Computed values

BiPtBaAs (#63)
functional: r2SCAN+rVV10
Fermi-level DOS projected onto Ba 5d orbitals (per eV per Ba atom): 0.22
Fermi-level DOS projected onto Pt 5d orbitals (per eV per Pt atom): 0.32
Fermi-level DOS projected onto Bi 6s orbitals (per eV per Bi atom): 0.039
Fermi-level DOS projected onto Bi 6p orbitals (per eV per Bi atom): 0.39
Fermi-level DOS projected onto As 4s orbitals (per eV per As atom): 0.040
Fermi-level DOS projected onto As 4p orbitals (per eV per As atom): 0.38

LiNbO3-type SnZnO₃, chlorine replacing oxygen (Cl_{O}), at the allowed chemical potentials that minimize its formation energy
functional: r2SCAN with HSE06 band edges
remark: further charges may be stable
energy of formation for net charge 0 with the electron chemical potential at the VBM: 2.51 eV